Calculated properties

Task: estimate the r2SCAN+U result for Ge2MoO6 [C2/c].
Answer: Curie transition temperature 22 K, mean-field critical temperature 60 K, asymptotic Curie temperature 60 K, magnon bandwidth 31 meV, spin-wave stiffness coefficient 22 meV Å² and exchange stiffness A 0.15 pJ/m